| formula | space group | theory | remark | magnetic moment [μB/formula unit] |
|---|---|---|---|---|
| hafnium titanium vanadium oxide (HfTi₂VO₈) | P2 | PBE | another spin order may be lower | 1.00 |
| hafnium germanate | I4̄ | r2SCAN | - | 0.00 |